Simulation summary

BPtRh<sub>2</sub>Sc in P4/mmm, No. 123 by mBEEF => near-Fermi-level density of states (DOS, window half-width ≈ 0.2 eV) 0.055 states/eV per atom
Ga<sub>3</sub>PdY<sub>4</sub> in Imm2, No. 44 by DFT (r2SCAN) => near-Fermi-level density of states (DOS, window half-width ≈ 0.2 eV) 0.654 states/eV per atom
Sb<sub>2</sub>ScY in R-3m, No. 166 by DFT (PBEsol) => near-Fermi-level density of states (DOS, window half-width ≈ 0.2 eV) 0.172 states/eV per atom, average electron speed at the Fermi level 7.159 10⁵ m/s, G<sub>H</sub> 37.80 GPa, E<sub>VRH</sub> 95.88 GPa, elastic stiffness c11 116.9 GPa, elastic stiffness c12 36.73 GPa
orthorhombic nickel germanide in Pnma, No. 62 by HSE12s => near-Fermi-level density of states (DOS, window half-width ≈ 0.2 eV) 0.184 states/eV per atom